glassy Ge–Se–S (28 at.% Ge, 37 at.% Se and 35 at.% S) / r2SCAN+rVV10 (remark: a learned potential made the glass) / material density: 3.38 g/cc